Calculated properties

compound, space group, method, total spin moment [μB/formula unit]
ThSb3N, P4/nmm, PBEsol, 0.00
TaVB2, Cmcm, r2SCAN, 0.00